CsRb<sub>5</sub>Bi<sub>2</sub> (P3m1)
functional: r²SCAN+rVV10 shifted to the HSE06 gap
refractive index n (λ → ∞): 2.82
optical dielectric constant: 7.93
n at 589 nm: 2.27
long-wavelength Δn: 0.234
optical anisotropy Δn (589 nm): 0.260
E<sub>onset</sub> (direct absorption, α = 1/μm): 0.57 eV

CrSb<sub>2</sub>S<sub>6</sub> (C2/m), 121Sb Mössbauer spectroscopy
functional: r²SCAN+rVV10
isomer shift (IS) at the Sb site relative to InSb: -1.00 mm/s
Sb Mössbauer quadrupole coupling constant e²qQ: 1.26 mm/s
principal component of the electric field gradient at the antimony site: -2.87 ×10²¹ V/m²
EFG asymmetry (Sb): 0.79

ZrCo<sub>3</sub> (R-3m), (01-15) slab
functional: DFT (r2SCAN)
electron work function: 4.02 eV

CeNbO4Cl (C2/m)
functional: DFT (r2SCAN)
hole effective mass along [001]: 0.73 m_e

GeSb2Se2Te2 (R-3m), +2% biaxial strain in the (10-10) plane
functional: r²SCAN+SOC
DOS within ~0.2 eV of E<sub>F</sub>: 0.139 states/eV per atom
E<sub>strain</sub>: 5.591 meV atom⁻¹
mean in-plane stress (negative in compression): 1.546 GPa

NiSO4 (Cmcm)
functional: r²SCAN+U and HSE06
ν of the strongest IR band: 975 cm^-1
absolute infrared intensity of the most intense band: 1318 km/mol
infrared intensity sum: 4042 km/mol
highest LO frequency of the IR-active modes: 1281 cm^-1

Rb<sub>2</sub>PtI<sub>5</sub> (Cmmm)
functional: r²SCAN+rVV10
g(E<sub>F</sub>): 0.082 per eV per atom

CsNa<sub>2</sub>As (Pmmn)
functional: r²SCAN+rVV10
E<sub>form</sub>: -0.52 eV per atom

HgInF (P4/nmm)
functional: DFT (r2SCAN)
cell volume per atom: 21.7 Å3/atom

Ba<sub>2</sub>MoO<sub>4</sub> (I4/mmm)
functional: DFT (r2SCAN)
bulk elastic modulus: 125 GPa

In(101)/LaOCl(001) junction
functional: r²SCAN+rVV10
shortest interatomic distance across the interface: 3.24 angstrom
interfacial dipole: 0.0522 eV

NbSi2C3 (Imm2)
functional: DFT (PBEsol)
wavenumber of the lowest-lying optical phonon at the Brillouin zone centre (negative if imaginary): 159.0 cm^-1

HfZr<sub>2</sub>Au<sub>4</sub>Sn<sub>4</sub> (I-42m)
functional: DFT (r2SCAN)
cell volume per atom: 24.2 Å3/atom

CuNiS4 (C2/c)
functional: r²SCAN+rVV10
average Bader volume per Cu atom: 13.6 Å3
average Bader volume per Ni atom: 11.9 Å3
average Bader volume per S atom: 20.4 Å3

Na<sub>2</sub>CeS<sub>3</sub> (C2/m)
functional: r²SCAN + spin-orbit coupling
SOC-induced valence-band spin splitting: 0.00 meV
coefficient α of the SOC-induced valence-band spin splitting: 0.00 eV Å
energy separation of the spin-split conduction bands: 0.00 meV
conduction-band spin-splitting coefficient α: 0.00 eV Å

MnRhCu14 (Amm2)
functional: DFT (r2SCAN)
nearest-neighbour Cu–Cu distance: 2.52 angstrom
shortest Mn–Rh bond length: 2.54 angstrom

ScZr2Al3 (Imma)
functional: DFT (r2SCAN)
shear modulus of elasticity: 56.8 GPa
modulus of elasticity in tension: 143 GPa
Poisson's ratio: 0.26
crystal density: 4.44 g/cc
bulk modulus: 99.0 GPa
universal anisotropy index (5G_V/G<sub>R</sub> + K<sub>V</sub>/K<sub>R</sub> − 6): 1.2

Tl<sub>3</sub>U<sub>2</sub>NpTe<sub>6</sub> (C2/m)
functional: r²SCAN+rVV10
electron band mass: 0.35 m_e

Pb<sub>2</sub>CdSn<sub>2</sub>S<sub>5</sub> (R-3m), -0.75% biaxial strain in the (0001) plane
functional: r²SCANh
cell volume per atom: 24.3 Å3/atom

P-6m2 MoP(0001) on I4/mmm Bi2O2Se(112)
functional: r²SCAN+rVV10
shortest interatomic distance across the interface: 2.15 angstrom

Sn(110)/Na<sub>2</sub>S(111) junction
functional: r²SCAN+rVV10
remark: this method failed a lab check: work of separation
work of separation: 0.446 J/m^2

Fr<sub>2</sub>LiMoBr<sub>6</sub> (Fm-3m)
functional: r²SCAN+U+rVV10
convex hull distance ΔE<sub>hull</sub>: 4 meV atom⁻¹
crystal density: 5.43 g/cc
spin-orbit-corrected formation energy per atom: -1.549 eV per atom

TiN(100)/Ba<sub>2</sub>TiO<sub>4</sub>(001) junction
functional: r²SCAN+rVV10
remark: this method failed a lab check: work of separation
work of separation: 0.69 J/m^2

manganese(II) oxide (P6<sub>3</sub>mc), on the lattice of CdO
functional: MACE-MPA-0 (machine-learned potential)
wavenumber of the lowest-lying optical phonon at the Brillouin zone centre (negative if imaginary): 59.75 cm^-1